[r2SCAN meta-GGA] IrFe3 (space group Fm-3m, cubic): magnetic moment at the Ir site = 0.90 μ_B
[r²SCAN+U] Na2Mn2RhO6 (space group C2/m): magnetic moment at the Mn site = 3.17 μ_B, magnetic moment at the Rh site = -0.08 μ_B
[r²SCAN+U] CdCeNaCl6 (space group P-31c, trigonal): magnetic moment at the Ce site = 0.99 μ_B
[r2SCAN meta-GGA] Zr2AmF11 (space group Ibam, orthorhombic): magnetic moment at the Am site = 5.49 μ_B
[r²SCAN+U] NpLi7O6 (space group R3, rhombohedral): magnetic moment at the Np site = 1.84 μ_B
[r2SCAN meta-GGA] ScMn2Co9 (space group R-3m): magnetic moment at the Sc site = -0.36 μ_B, magnetic moment at the Mn site = 3.80 μ_B
[r2SCAN meta-GGA] RbAgIrF6 (space group C2): magnetic moment at the Ir site = 0.51 μ_B
[r²SCAN+rVV10] FeN2Se2 (space group C2/m, monoclinic): magnetic moment at the Fe site = 1.88 μ_B, magnetic moment at the Se site = -0.04 μ_B